1. NiCsBr3 [P6_3/mmc]: r2SCAN+U+rVV10 average Bader volume per Cs atom 37.0 Å³, average Bader volume per Ni atom 11.0 Å³, average Bader volume per Br atom 33.9 Å³
2. Zr4AlN3 [P6_3/mmc]: r2SCAN average Bader volume per Al atom 23.7 Å³, average Bader volume per Zr atom 13.1 Å³, average Bader volume per N atom 12.5 Å³
3. Ba2CuAuP2 [P-6m2]: r2SCAN+rVV10 average Bader volume per Ba atom 25.6 Å³, average Bader volume per Cu atom 17.8 Å³, average Bader volume per Au atom 25.1 Å³, average Bader volume per P atom 25.7 Å³
4. CuRhNiSc [Pmmm]: r2SCAN average Bader volume per Sc atom 9.4 Å³, average Bader volume per Ni atom 13.7 Å³, average Bader volume per Rh atom 18.0 Å³, average Bader volume per Cu atom 13.1 Å³
5. Mg3K2Br8 [C2/m]: r2SCAN+rVV10 average Bader volume per K atom 21.6 Å³, average Bader volume per Mg atom 6.0 Å³, average Bader volume per Br atom 39.8 Å³
6. SrYRh6B4 [Pmmm]: r2SCAN average Bader volume per Sr atom 15.7 Å³, average Bader volume per Y atom 14.2 Å³, average Bader volume per Rh atom 16.4 Å³, average Bader volume per B atom 7.8 Å³
7. Cu2NiLa [P-1]: r2SCAN average Bader volume per La atom 21.4 Å³, average Bader volume per Ni atom 14.8 Å³, average Bader volume per Cu atom 16.0 Å³
8. ZnV3P4O14 [P2_1/c]: r2SCAN+U average Bader volume per Zn atom 10.5 Å³, average Bader volume per V atom 10.1 Å³, average Bader volume per P atom 2.8 Å³, average Bader volume per O atom 13.4 Å³
9. Mo4ZrMgK2O16 [C2/m]: r2SCAN average Bader volume per K atom 19.7 Å³, average Bader volume per Mg atom 4.7 Å³, average Bader volume per Zr atom 10.1 Å³, average Bader volume per Mo atom 11.4 Å³, average Bader volume per O atom 18.7 Å³
10. NiNa6Cl8 [Fm-3m]: r2SCAN+U average Bader volume per Na atom 9.2 Å³, average Bader volume per Ni atom 10.6 Å³, average Bader volume per Cl atom 33.4 Å³
11. Al2MnSi [P6_3/mmc]: r2SCAN average Bader volume per Mn atom 18.3 Å³, average Bader volume per Al atom 8.7 Å³, average Bader volume per Si atom 18.8 Å³
12. Ga7Co5La [Imm2]: r2SCAN average Bader volume per La atom 19.8 Å³, average Bader volume per Co atom 13.1 Å³, average Bader volume per Ga atom 15.0 Å³
13. Mg3Ga [Pm-3m]: r2SCAN average Bader volume per Mg atom 9.8 Å³, average Bader volume per Ga atom 50.9 Å³
14. BiMgBaH [P3m1]: r2SCAN+rVV10 average Bader volume per Ba atom 29.1 Å³, average Bader volume per Mg atom 7.6 Å³, average Bader volume per Bi atom 55.4 Å³, average Bader volume per H atom 13.4 Å³
15. Mg4SiS6 [Cc]: r2SCAN average Bader volume per Mg atom 6.4 Å³, average Bader volume per Si atom 5.2 Å³, average Bader volume per S atom 34.4 Å³
16. MoNa4O5 [P-1]: r2SCAN average Bader volume per Na atom 8.1 Å³, average Bader volume per Mo atom 9.7 Å³, average Bader volume per O atom 16.5 Å³
17. SnMn2Ti2 [Cmmm]: r2SCAN average Bader volume per Ti atom 12.5 Å³, average Bader volume per Mn atom 16.8 Å³, average Bader volume per Sn atom 27.7 Å³
18. Y2YbSe4 [Pnma]: r2SCAN+rVV10 average Bader volume per Yb atom 16.9 Å³, average Bader volume per Y atom 15.2 Å³, average Bader volume per Se atom 33.8 Å³
19. Ca2PdRuO6 [C2/m]: r2SCAN average Bader volume per Ca atom 11.6 Å³, average Bader volume per Pd atom 11.7 Å³, average Bader volume per Ru atom 10.0 Å³, average Bader volume per O atom 11.9 Å³
20. Al2Ca3 [P4_2/mnm]: r2SCAN average Bader volume per Ca atom 19.1 Å³, average Bader volume per Al atom 43.5 Å³
21. AgCs2ClF8 [Immm]: r2SCAN average Bader volume per Cs atom 33.3 Å³, average Bader volume per Ag atom 14.4 Å³, average Bader volume per Cl atom 16.1 Å³, average Bader volume per F atom 15.1 Å³
22. Pu2Cs2O7 [C2/m]: r2SCAN+U average Bader volume per Cs atom 34.2 Å³, average Bader volume per Pu atom 14.5 Å³, average Bader volume per O atom 16.1 Å³
23. BiInPt2Ti2 [I-42d]: r2SCAN average Bader volume per Ti atom 11.6 Å³, average Bader volume per Pt atom 27.0 Å³, average Bader volume per In atom 20.1 Å³, average Bader volume per Bi atom 25.7 Å³
24. V4MgO9 [P4/n]: r2SCAN+U average Bader volume per Mg atom 5.2 Å³, average Bader volume per V atom 7.9 Å³, average Bader volume per O atom 13.8 Å³